First-principles data

At the MACE-MPA-0 (machine-learned potential) level, ordered AlP<sub>0.25</sub>As<sub>0.75</sub> [Pm, no. 6] shows a formation energy of -0.52 eV atom⁻¹. According to isotropic Eliashberg theory in PBEsol, the thorium rhodium silicide ThRh<sub>4</sub>Si<sub>6</sub> [P-6m2, no. 187] has a superconducting T<sub>c</sub> within the isotropic approximation to Eliashberg theory of 3.0 K.